First-principles data

[r2SCAN] monoclinic ZnNbO₃F (No. 12), 300 K: v_median of heat carriers along the axis of smallest κ = 1.8 km s⁻¹, median heat-carrier lifetime in the least thermally conductive direction = 7.4 ps
[r²SCAN+rVV10] rhombohedral CrS₂ (No. 160), 600 K: median heat-carrier speed in the most thermally conductive direction = 3.1 km s⁻¹, median heat-carrier lifetime in the most thermally conductive direction = 7.8 ps
[r2SCAN] ErBi2O4Br (P4/mmm), at 600 K: v_median of heat carriers along the axis of smallest κ = 1.4 km s⁻¹, median heat-carrier lifetime in the least thermally conductive direction = 18 ps
[r²SCAN+rVV10] orthorhombic InAsSe (No. 62), 600 K: v_median of heat carriers along the axis of smallest κ = 1.1 km s⁻¹, median heat-carrier lifetime in the least thermally conductive direction = 17 ps
[r²SCAN+rVV10] orthorhombic BaYCuTe₃ (No. 63), 600 K: median heat-carrier speed in the most thermally conductive direction = 1.5 km s⁻¹, median heat-carrier lifetime in the most thermally conductive direction = 4.9 ps
[r²SCAN+rVV10] Al2Te2Se (Imm2), at 300 K: median heat-carrier speed in the most thermally conductive direction = 1.5 km s⁻¹, median heat-carrier lifetime in the most thermally conductive direction = 26 ps
[r²SCAN+rVV10] rhombohedral SnSe₂ (No. 166), 300 K: v_median of heat carriers along the axis of smallest κ = 1.4 km s⁻¹, median heat-carrier lifetime in the least thermally conductive direction = 93 ps
[r²SCAN+rVV10] 1T-ZrSe2 (P-3m1), at 300 K: v_median of heat carriers along the axis of smallest κ = 1.6 km s⁻¹, median heat-carrier lifetime in the least thermally conductive direction = 46 ps
[r²SCAN+rVV10] TaNiS5 (Cmcm), at 600 K: v_median of heat carriers along the axis of smallest κ = 1.8 km s⁻¹, median heat-carrier lifetime in the least thermally conductive direction = 36 ps
[r²SCAN+rVV10] monoclinic SiSeS (No. 14), 300 K: v_median of heat carriers along the axis of smallest κ = 1.2 km s⁻¹, median heat-carrier lifetime in the least thermally conductive direction = 16 ps
[r²SCAN+rVV10] hexagonal In₂TeSe (No. 187), 300 K: v_median of heat carriers along the axis of smallest κ = 0.89 km s⁻¹, median heat-carrier lifetime in the least thermally conductive direction = 76 ps
[r²SCAN+rVV10] SnB2O3F2 (P31m), at 300 K: v_median of heat carriers along the axis of smallest κ = 2.8 km s⁻¹, median heat-carrier lifetime in the least thermally conductive direction = 32 ps